{"formula": "Na3AgLi2Sb2", "sg": "P3m1", "xc": "r²SCAN", "volume of the conventional unit cell [Å³]": 190.6, "number of formula units Z": 1, "volume per atom [Å³]": 23.83}
{"formula": "ZrBr", "sg": "C2/m", "xc": "PBE", "unit-cell volume (Z = 16) [Å³]": 854.7}